Simulation summary

Crystal; Symmetry; Functional; Computed single-spin-channel band gap [eV]
cesium nickel plutonium sulfide Cs2Ni2PuS4; C2/m; HSE06; 3.08
La3PN5; I4/mcm; HSE06; 2.88
potassium silver manganese chloride K2AgMnCl6; C2/m; HSE06; 4.94
uranium neptunium nitride UNpN4; R-3m; HSE06; 1.85
Gd2VZnAs2O2; P-4m2; HSE06; 2.02
rhodium tin sulfide RhSn4S8; R-3m; HSE06; 1.20
thallium nickel ruthenium oxide TlNiRu2O8; C2/m; HSE06; 2.59
magnesium vanadium hydride Mg3VH7; P6_3/mmc; HSE06; 3.52